First-principles data

Calculations on Ca2EuWO6 (R3, #146) with r2SCAN meta-GGA yield a calculated band gap of 0.25 eV.
Calculations on Ca2Ni3F15 (R3) with r²SCAN+U yield a density ρ of 3.58 g cm⁻³ and a decomposition energy (negative if stable) of 42 meV atom⁻¹.
Calculations on B3 beryllium selenide with PET-OMAD-S (machine-learned potential) yield a VRH shear modulus G of 51.27 GPa, an isotropic Young's modulus in the Voigt–Reuss–Hill (VRH) scheme of 125.5 GPa, a C11 of 124.0 GPa, a C12 of 51.68 GPa, a C44 of 64.75 GPa and a VRH Poisson's ratio of 0.224.
Calculations on LaRhSi3 (I4mm, #107) with r²SCAN, Reuss's bound at 300 K yield a B_R (300 K, r2SCAN) of 116.9 GPa.
With r2SCAN meta-GGA, we obtain for Li2Be2O3 (Pnnm, #58) a volume of 7.3 Å^3/atom.
Calculations on Ce2OsIr3 (P6_3/mmc, #194) with GGA-PBE yield a density ρ of 15.72 g cm⁻³, a decomposition energy (negative if stable) of 32 meV atom⁻¹, an E_coh per atom of 7.14 eV per atom and a DOS at E_F of 1.85 per eV per atom.
With r²SCAN+U, we obtain for Fe3Cr7O16 (P1, #1) a maximum on-site magnetic moment of 3.91 μB, a J_s of 0.63 T and an energy of the lowest non-ferromagnetic order relative to the ferromagnetic state of -78 meV per magnetic atom.
With DFT-LDA, we obtain for MgCd2S3 (P3m1, #156) an E_f of -0.97 eV per atom.
Calculations on BaCo2Ge2O7 (Pnma, #62) with r2SCAN meta-GGA yield a calculated band gap of 1.40 eV.
Calculations on aluminum (Fm-3m, #225) with GGA-PBE (remark: doubtful) yield a VRH shear modulus G of 34.70 GPa, an isotropic Young's modulus in the Voigt–Reuss–Hill (VRH) scheme of 90.78 GPa, a VRH Poisson's ratio of 0.308, a v_L (polycrystal) of 6.779 km s⁻¹, an aggregate shear-wave velocity V_S of 3.571 km s⁻¹ and a θ_D from elastic constants of 467.3 K. As measured, it has a shear modulus of 25 GPa (approximate), a Young's modulus of 69 GPa (bulk), a Poisson's ratio of 0.33 (>99.5% pure), a longitudinal speed of sound of 6.26 km/s (293 K, isotropic solid), a transverse speed of sound of 3100 m/s (fcc, 293 K) and a Debye temperature of 398 K (calorimetric, fitted to heat capacity curve).
With GW (G₀W₀@PBE), we obtain for α-magnesium hydride (P4_2/mnm, #136) (uniaxial strain ε = -0.5% along [110]) a calculated band gap of 5.62 eV.
With HSE06+D3, we obtain for niobium pentabromide (P6_3/mmc, #194) a calculated direct band gap of 2.97 eV, a density ρ of 3.82 g cm⁻³ and a decomposition energy (negative if stable) of 61 meV atom⁻¹. In experiments on NbBr5 (phase not stated), the density is 4.44 g/cm³.
With r2SCAN meta-GGA, we obtain for titania (I-42d, #122) a density ρ of 3.64 g cm⁻³ and an E_coh per atom of 6.60 eV per atom. Experimentally, TiO2 (phase not stated) has a cohesive energy of 6.59 eV per atom (atomization enthalpy at 298 K, from measured heats, thermochemical cycle). Experimentally, TiO2 (tetragonal) has a density of 4.26 g/cm³ (colourless tetragonal form).
With r2SCAN meta-GGA, we obtain for YbIr2Si2 (I4/mmm) (remark: the magnetic order is undecided) a maximum on-site magnetic moment of 0.26 μB, a J_s of 0.04 T, an absolute value of the spin polarization at E_F of 50 % and an energy of the lowest non-ferromagnetic order relative to the ferromagnetic state of 2 meV per magnetic atom.
Calculations on Be(BF4)F (P-62c) with r2SCAN meta-GGA yield a magnetization M of 0.00 Bohr magnetons per atom.
Calculations on NdCuOTe (P4/nmm) with GGA-PBE (remark: 4f levels left out) yield a calculated direct band gap of 1.73 eV.